Calculated properties

Ba3Ga3Si2 (Cmcm, orthorhombic) by DFT-r2SCAN → mean interband ε2 from 800 to 2500 nm 19
SrPdCu4 (F-43m, cubic) by DFT-r2SCAN → mean interband ε2 from 800 to 2500 nm 41
VRh4Pt3 (I4/mmm, tetragonal) by DFT-r2SCAN → mean interband ε2 from 800 to 2500 nm 107
Mo2IrB2 (Pnnm, orthorhombic) by DFT-r2SCAN → mean interband ε2 from 800 to 2500 nm 67
La4Rh3Pd (Pmm2, orthorhombic) by DFT-r2SCAN → mean interband ε2 from 800 to 2500 nm 30
Pd4Pt2Zn (C2/m, monoclinic) by DFT-r2SCAN → mean interband ε2 from 800 to 2500 nm 77
TiRuRhIr (Pmmm) by DFT-r2SCAN → mean interband ε2 from 800 to 2500 nm 44
Zr4InGeN2 (P-6m2, hexagonal) by DFT-r2SCAN → mean interband ε2 from 800 to 2500 nm 37
BaSi6 (Cmcm, orthorhombic) by DFT-r2SCAN → mean interband ε2 from 800 to 2500 nm 15
Ru2ZrIn (P4/mmm, tetragonal) by DFT-r2SCAN → mean interband ε2 from 800 to 2500 nm 15
Hf4CO (I41md, tetragonal) by DFT-r2SCAN → mean interband ε2 from 800 to 2500 nm 25
CaCu4P3 (P4/mmm, tetragonal) by DFT-r2SCAN → mean interband ε2 from 800 to 2500 nm 10